According to MACE-MPA-0 (machine-learned potential), AgBSi (P6$_3$/mmc, No. 194) (remark: doubtful: it relaxed to a cell whose proportions differ from the given one's by over 8%) has a cell volume V (Z = 2) of 85.26 Å³.
At the r2SCAN level, Ni$_2$CoTeO$_6$ (R3, No. 146) shows a cell volume V (hexagonal axes, 30 atoms) of 313.5 Å³ and a volume per atom of 10.45 Å³.
According to r2SCAN+rVV10, CsNa2MgP (P4/nmm) has a cell volume (Z = 2) of 347.4 Å³.
According to r2SCAN, VB$_3$ (C2/m, No. 12) has a cell volume V (16 atoms) of 123.4 Å³.